Computed values

ZrTiNi2Sn2 (Pm) was studied in HSE06 hybrid DFT, where its calculated E_g equals 0.6 eV.

Within r2SCAN meta-GGA, Cu2InGaS4 (I-42m) is found to have a maximum phonon frequency of 370 cm^-1, a highest longitudinal-optic mode frequency at the Brillouin zone centre of 364 cm^-1, a first moment of the normalized phonon density of states of 203 cm^-1, a T_D derived from the average phonon frequency of 390 K, a maximum phonon gap width Δω_max of 69 cm^-1 and a zero-point energy (ZPE) of 37.8 meV per atom.

Within r2SCAN meta-GGA, a (100) slab of SrGaH5 (Pnma) (outermost layer 3 H, subsurface Ga, 2 H, Sr, Sr, 2 H, Ga, H, 2 H and 3 H) is found to have a surface energy σ of 0.2 J m⁻².

Within r2SCAN meta-GGA, Y2Pd3AgAl4 (P-4m2) is found to have a per-atom electron population of the occupied Al(3p) states of 2.3 and a barycentre of the filled part of the Al 3p band referenced to the Fermi energy of -2.80 eV.

Ta_Ca in Ca2Pd2Si (Fdd2) (1 in 12) was studied in r²SCAN+rVV10, where its electronic DOS in a window of about ±0.4 eV centered on the Fermi energy equals 0.472 states/eV per atom.

N on O's site in Ba3Sb2O (Pbam) was studied in r²SCAN+rVV10 with HSE06 band edges (remark: further charges may be stable), where its number of unpaired electrons in the 0 charge state equals 1 and its number of unpaired electrons in the -1 charge state equals 0.00.

Within r2SCAN meta-GGA, F on O's site next to a vacancy of Zr in monoclinic ZrO2 (P21/c) (remark: the host may rearrange around F_O–v_Zr(+1); F_O–v_Zr can rearrange into a lower defect; the host may rearrange around v_Zr(0); v_Zr can rearrange into a lower defect) is found to have a binding energy for F_O^{•} + V_Zr^{×} -> (F_O–V_Zr)^{•} (positive means attraction) of 0.41 eV.

A (10-10) slab of TlMo3Te3 (P6_3/m) was studied in r²SCAN+rVV10, where its work function Φ equals 3.8 eV.

ScZrSi (P-62m) was studied in r2SCAN meta-GGA, where its partial DOS of Sc 3d states at E_F per eV and Sc atom equals 0.78, its partial DOS of Zr 4d states at E_F per eV and Zr atom equals 1.10 and its partial DOS of Si 3p states at E_F per eV and Si atom equals 0.14.

Within r²SCAN+U, scaled to measurement, Mg2ZnO3 (Pnma) (ion: Mn2+, site: Mg) is found to have an E_em(Mn²⁺) from r²SCAN+U of 1.73 eV.

Within r2SCAN meta-GGA, Sc2RhSi3 (P6_3/mmc) is found to have a partial DOS of Sc 3d states at E_F per eV and Sc atom of 0.41, a partial DOS of Rh 4d states at E_F per eV and Rh atom of 0.28 and a partial DOS of Si 3p states at E_F per eV and Si atom of 0.14.

FrGdPo2 (R-3m) was studied in HSE06 hybrid DFT, where its calculated E_g equals 1.6 eV.